Computed values

tetragonal La₃Y (I4/mmm) was studied in r²SCAN, where its color coordinate L* equals 86, its a* (CIELAB colour) equals -2, its CIE 1976 b* coordinate equals 1 and its CIELAB chroma C* equals 2.
Within r2SCAN+rVV10, the cubic HfN(100)/cubic TiTc(110) interface, lattice match 2 is found to have a work of separation of 3.42 J m-2, a shortest interatomic distance across the interface of 2.32 Å and a contact potential of -2.42 eV.
A neutral aluminum-site vacancy (V_Al) in delta-Ni₂Al₃ (P-3m1) (Wyckoff position 1a at (0, 0, 0), Al-rich limit) was studied in r²SCAN, where its formation energy equals 3.29 eV.
Within r2SCAN+rVV10 with HSE06 band edges, tetragonal BaTiO₃(110) covered by orthorhombic NdRhO₃(001) (remark: 4f levels left out) is found to have a valence band step from BaTiO₃ to NdRhO₃ of 1.39 eV and a conduction band step from BaTiO₃ to NdRhO₃ of 0.370 eV.
Within HSE06, trigonal GePb₂Te₃ (P-3m1) (under an applied pressure of 6 GPa) is found to have a lowest optical phonon frequency at Γ (imaginary shown as negative) of 51.33 1/cm.
Within r²SCAN, triclinic Hf₃SnO₈ (P1) is found to have an ε∞ (r2SCAN) of 4.46.
Within HSE06, magnesium-site chromium (Cr_Mg) in amorphous calcium-magnesium-silicon-oxygen (10 at.% Ca, 10 at.% Mg, 20 at.% Si and 60 at.% O) (site-to-site average) (remark: this method failed its lab check; a learned potential made the glass; HSE06 spreads holes too much in silica) is found to have an E(2+/1+) - E_VBM of 0.73 eV, an E_CBM - E(2+/1+) of 5.01 eV, an E(1+/0) - E_VBM of 2.85 eV, an E_CBM - E(1+/0) of 2.89 eV, an E(0/1-) - E_VBM of 5.22 eV and an E_CBM - E(0/1-) of 0.51 eV.
the cubic Na(100)/tetragonal NbP(001) interface was studied in r2SCAN+rVV10, where its shortest interatomic distance across the interface equals 3.17 Å.
Strontium-site praseodymium (Pr_Sr) in monoclinic Sr₄AlNbO₈ (P2₁/c) (Wyckoff 4e, x = 0.21, y = 0.22, z = 0.55) was studied in HSE06 (remark: further charges may be stable; 4f levels left out), where its E(1+/0) - E_VBM equals 4.14 eV and its E_CBM - E(1+/0) equals 0.47 eV.
orthorhombic Pd₆In₅Ga (Cmmm) was studied in r²SCAN (remark: metallic, and in good metals electrons carry most of the heat), where its bulk-to-shear modulus ratio equals 3.94, its vl equals 4.09 km s⁻¹, its speed of sound (transverse waves) equals 1.78 km s⁻¹, its average sound velocity equals 2.01 km s⁻¹, its Debye temperature (ΘD) equals 233 K and its minimum phonon thermal conductivity equals 0.64 W/(m K).
trigonal Mg₂Al₂Se₅ (P-3m1) was studied in r2SCAN+rVV10 (remark: without LO-TO splitting), where its top zone-centre optical mode equals 479 1/cm.
orthorhombic Cu₂ZnSiS₂Se₂ (Fmm2) was studied in r2SCAN+D3(BJ)-ATM, where its enthalpy of formation equals -0.60 eV per atom.
Within r²SCAN, trigonal Zr₆O (P-31m) is found to have a width of the hyperbolic frequency range of 0.00 eV and an average interband dielectric loss factor ε″ over the 800–2500 nm band of 40.
Within r²SCAN, orthorhombic Ta₄SiC₂ (Cmcm) is found to have a Ta 5d partial density of states at the Fermi level per eV per Ta atom of 0.43, a Si 3p partial density of states at the Fermi level per eV per Si atom of 0.093 and a C 2p partial density of states at the Fermi level per eV per C atom of 0.082.
rhombohedral Ba₂Nb₃WO₁₂ (R-3m) was studied in r2SCAN+U, where its electron effective mass m* equals 0.83 m_e.
orthorhombic Ag₂CuAuO₄ (Immm) was studied in r2SCAN+rVV10 (remark: elastically unstable), where its D_calc equals 8.04 g cm⁻³.